PtPd (I4<sub>1</sub>/amd) was studied in PBEsol+DMFT, where its γ equals 10.678 mJ/(mol K²).